Computed values

formula & symmetry & theory & volume of the conventional unit cell (4 atoms) [Å³] \\
\hline
wurtzite BP & P63mc & DFT (PBE) & 47.04 \\